First-principles data

Ru3Ta2Hf [No. 65] by DFT-r2SCAN → local magnetic moment on Hf -0.04 μ_B
SrTlLiF6 [No. 149] by DFT-r2SCAN → minimum lithium–fluorine bond distance d_min 2.05 Å, minimum thallium–fluorine bond distance d_min 2.17 Å, minimum strontium–fluorine bond distance d_min 2.44 Å
WHfSiGe3 [C2] by PET-OMat-S (machine-learned potential) → cell volume per atom 16.1 Å^3/atom
Nb4Pd [C2/m] by DFT-HSE06 → computed energy gap 0.00 eV
OsInBa2O6 [No. 225] by DFT-r2SCAN → square root of the per-axis mean-square displacement (MSD) of Ba at 298 K 0.076 Å, square root of the per-axis mean-square displacement (MSD) of In at 298 K 0.055 Å, square root of the per-axis mean-square displacement (MSD) of Os at 298 K 0.049 Å, square root of the per-axis mean-square displacement (MSD) of O at 298 K 0.094 Å
NiGeO3 [No. 161] by DFT-PBEsol (remark: not the ground state; doubtful: the gap is so narrow that the bands may be inverted) → CBM effective mass 0.29 m0
Ga3AuBa [No. 63] by DFT-r2SCAN → spectral width of the indefinite-permittivity range 0.00 eV, average interband ε₂ between 800 and 2500 nm 33
NdNi2Sn2 [P4/nmm], (113) surface, no spin by DFT-r2SCAN → E_surf 1.27 J m⁻²